Calculated properties

According to r²SCAN, Zn<sub>7</sub>AuLa<sub>2</sub> (P-4m2) has a shortest Zn–Zn bond length of 2.46 Å, a nearest-neighbour Au–Zn distance of 2.59 Å and a nearest-neighbour La–Zn distance of 3.33 Å. At the r2SCAN+rVV10 level, InSrCsBr<sub>6</sub> (P312) shows a nearest-neighbour In–Br distance of 2.70 Å, a nearest-neighbour Sr–Br distance of 3.03 Å and a nearest-neighbour Cs–Br distance of 3.56 Å. According to r²SCAN, Mg8PdIn2 (I4/mmm) has a nearest-neighbour Mg–Pd distance of 2.71 Å, a shortest Mg–Mg bond length of 2.89 Å and a nearest-neighbour Mg–In distance of 3.06 Å. According to r²SCAN, Nd<sub>2</sub>(C<sub>2</sub>O<sub>4</sub>)(HPO<sub>3</sub>)<sub>2</sub>·4H<sub>2</sub>O (P-1) has a nearest-neighbour H–O distance of 0.97 Å, a nearest-neighbour C–O distance of 1.25 Å, a nearest-neighbour H–P distance of 1.40 Å, a nearest-neighbour P–O distance of 1.52 Å and a nearest-neighbour Nd–O distance of 2.39 Å. According to r²SCAN, AlMg<sub>6</sub>Ca (Amm2) has a nearest-neighbour Mg–Al distance of 2.97 Å, a shortest Mg–Mg bond length of 3.02 Å and a nearest-neighbour Ca–Al distance of 3.20 Å. According to r2SCAN+rVV10, ErLiRbCl<sub>5</sub> (C2/c) has a nearest-neighbour Li–Cl distance of 2.35 Å, a nearest-neighbour Er–Cl distance of 2.60 Å and a nearest-neighbour Rb–Cl distance of 3.21 Å. At the r²SCAN level, PdIr<sub>2</sub>Nb<sub>3</sub> (P4/mmm) shows a nearest-neighbour Nb–Ir distance of 2.76 Å and a shortest Pd–Pd bond length of 2.84 Å. According to r2SCAN+U+rVV10, SnMn<sub>2</sub>K<sub>3</sub>Cl<sub>9</sub> (P-3m1) has a nearest-neighbour Mn–Cl distance of 2.48 Å, a nearest-neighbour Sn–Cl distance of 2.75 Å and a nearest-neighbour K–Cl distance of 3.38 Å. At the r2SCAN+rVV10 level, ZrYLa<sub>2</sub>As<sub>4</sub> (P2/m) shows a nearest-neighbour Zr–As distance of 2.81 Å, a nearest-neighbour Y–As distance of 2.89 Å and a nearest-neighbour La–As distance of 3.00 Å. At the r²SCAN level, MoSnSr<sub>2</sub>O<sub>6</sub> (P2<sub>1</sub>/c) shows a nearest-neighbour Mo–O distance of 2.01 Å, a nearest-neighbour Sn–O distance of 2.04 Å and a nearest-neighbour Sr–O distance of 2.49 Å. At the r2SCAN+U level, Na2Mn(SO4)2·4H2O (P21/c) shows a nearest-neighbour H–O distance of 0.98 Å, a nearest-neighbour S–O distance of 1.47 Å, a nearest-neighbour Mn–O distance of 2.16 Å and a nearest-neighbour Na–O distance of 2.36 Å. At the r²SCAN level, MgSrB<sub>12</sub> (P4/mmm) shows a shortest B–B bond length of 1.64 Å, a nearest-neighbour Mg–B distance of 3.03 Å and a nearest-neighbour Sr–B distance of 3.05 Å. At the r²SCAN level, Al<sub>4</sub>Pd<sub>4</sub>Ca<sub>3</sub> (Immm) shows a nearest-neighbour Pd–Al distance of 2.60 Å and a nearest-neighbour Ca–Pd distance of 3.02 Å. According to r²SCAN, MgNbCoIr (F-43m) has a nearest-neighbour Mg–Co distance of 2.68 Å, a nearest-neighbour Mg–Ir distance of 2.68 Å and a nearest-neighbour Nb–Co distance of 2.68 Å. According to r²SCAN, InPtNiHf (F-43m) has a nearest-neighbour Hf–Ni distance of 2.78 Å, a nearest-neighbour Hf–Pt distance of 2.78 Å and a nearest-neighbour Ni–In distance of 2.78 Å. According to r²SCAN, Zn<sub>6</sub>PtPd (Fmmm) has a shortest Zn–Zn bond length of 2.65 Å, a nearest-neighbour Pd–Zn distance of 2.68 Å and a nearest-neighbour Pt–Zn distance of 2.68 Å. At the r²SCAN level, Fe<sub>5</sub>V (P4/mmm) shows a shortest Fe–Fe bond length of 2.49 Å and a nearest-neighbour V–Fe distance of 2.51 Å. At the r2SCAN+rVV10 level, C28H20Fe2N4O20Sr (P-1) shows a nearest-neighbour Sr–O distance of 2.54 Å. According to r²SCAN, GaZn<sub>2</sub>MgBa (Imm2) has a nearest-neighbour Zn–Ga distance of 2.61 Å, a nearest-neighbour Mg–Ga distance of 2.73 Å and a nearest-neighbour Ba–Zn distance of 3.51 Å. According to r²SCAN, Ti<sub>5</sub>ZrN<sub>6</sub> (C2/m) has a nearest-neighbour Ti–N distance of 2.08 Å and a nearest-neighbour Zr–N distance of 2.20 Å. At the r2SCAN+rVV10 level, IrAg<sub>2</sub>TlBr<sub>8</sub> (P2/m) shows a nearest-neighbour Ir–Br distance of 2.48 Å, a nearest-neighbour Tl–Br distance of 2.80 Å and a nearest-neighbour Ag–Br distance of 2.81 Å. According to r²SCAN, Mn<sub>17</sub>Hf<sub>2</sub> (P1) has a shortest Mn–Mn bond length of 2.43 Å and a nearest-neighbour Hf–Mn distance of 3.00 Å. At the r2SCAN+U level, Zn<sub>2</sub>MnAs<sub>2</sub>O<sub>8</sub> (P-1) shows a nearest-neighbour As–O distance of 1.68 Å, a nearest-neighbour Zn–O distance of 1.99 Å and a nearest-neighbour Mn–O distance of 2.05 Å. According to r²SCAN, Ga<sub>3</sub>CuY<sub>3</sub> (C2/m) has a nearest-neighbour Cu–Ga distance of 2.48 Å, a shortest Ga–Ga bond length of 2.57 Å and a nearest-neighbour Y–Ga distance of 3.02 Å. At the r2SCAN+rVV10 level, La7Br12Cl (R-3) shows a nearest-neighbour La–Cl distance of 2.76 Å and a nearest-neighbour La–Br distance of 3.03 Å. At the r²SCAN level, Sn<sub>4</sub>AgCu<sub>3</sub>Ca<sub>2</sub> (P-4m2) shows a nearest-neighbour Cu–Sn distance of 2.52 Å, a nearest-neighbour Ag–Sn distance of 2.69 Å and a nearest-neighbour Ca–Sn distance of 3.35 Å. At the r²SCAN level, ScCoNi (Imma) shows a shortest Co–Co bond length of 2.36 Å, a shortest Ni–Ni bond length of 2.44 Å and a nearest-neighbour Sc–Ni distance of 2.79 Å. At the r²SCAN level, Yb<sub>2</sub>CaLi<sub>4</sub>As<sub>2</sub>P<sub>2</sub> (Immm) shows a shortest P–P bond length of 2.43 Å, a nearest-neighbour Li–As distance of 2.55 Å, a nearest-neighbour Yb–P distance of 2.97 Å and a nearest-neighbour Ca–As distance of 3.01 Å. At the r2SCAN+U level, IrCo<sub>2</sub>Sr<sub>3</sub>O<sub>9</sub> (C2) shows a nearest-neighbour Co–O distance of 1.81 Å, a nearest-neighbour Ir–O distance of 1.92 Å and a nearest-neighbour Sr–O distance of 2.68 Å. At the r²SCAN level, CaMgS<sub>2</sub>O<sub>8</sub> (P-3m1) shows a nearest-neighbour S–O distance of 1.47 Å, a nearest-neighbour Mg–O distance of 2.04 Å and a nearest-neighbour Ca–O distance of 2.49 Å. According to r2SCAN+rVV10, ordered BaI<sub>0.5</sub>Cl<sub>1.5</sub> (P-4m2) has a nearest-neighbour Ba–Cl distance of 3.19 Å and a nearest-neighbour Ba–I distance of 3.37 Å. At the r²SCAN level, AuCuPtSc (I-4m2) shows a nearest-neighbour Pt–Cu distance of 2.81 Å, a nearest-neighbour Sc–Au distance of 2.81 Å and a nearest-neighbour Sc–Pt distance of 2.81 Å.